Simulation summary

crystal	space group	functional	remark	result
KLaLi2Sb2	P-3m1	HSE06	-	calculated E_g^dir 1.69 eV; calculated electronic band gap E_g with SOC included 0.87 eV; calculated smallest same-k valence-to-conduction gap with SOC 1.53 eV
GeK2P2	Ibam	HSE06	-	calculated E_g^dir 2.16 eV; calculated electronic band gap E_g with SOC included 1.91 eV
Cs2VTe2S	C2/m	HSE06	-	calculated E_g^dir 1.97 eV; calculated electronic band gap E_g with SOC included 1.79 eV; calculated smallest same-k valence-to-conduction gap with SOC 1.89 eV
Cl4Cs2F2Sb	P-1	r2SCAN+rVV10	-	calculated E_g^dir 0.50 eV; calculated electronic band gap E_g with SOC included 0.45 eV
O7Tb2V2	Fd-3m	HSE06	4f levels left out	calculated E_g^dir 2.26 eV
O13P2Pb8	C2/m	HSE06	-	calculated E_g^dir 3.26 eV; calculated electronic band gap E_g with SOC included 2.88 eV; calculated smallest same-k valence-to-conduction gap with SOC 3.10 eV
CaLaPuO6	P-31c	HSE06	-	calculated E_g^dir 3.23 eV
Fe2Mn5S8	Cm	HSE06	-	calculated E_g^dir 2.00 eV